Calculated properties

According to r²SCAN, for its lowest face, As₂Sc₃ (Pnma) has a surface formation energy per unit area of 0.99 J m-2 and a Φ of 3.50 eV.
At the r²SCAN, for its lowest face level, Ba2Ge2BN (Imm2) shows a surface formation energy per unit area of 0.05 J m-2 and a Φ of 1.41 eV.
At the r²SCAN, for its lowest face level, Hf8Si8PS7 (P4mm) shows a surface formation energy per unit area of 0.45 J m-2 and a Φ of 4.87 eV.
At the r²SCAN, for its lowest face level, MnNi6Zn (P4/mmm) shows a surface formation energy per unit area of 2.00 J m-2 and a Φ of 4.75 eV.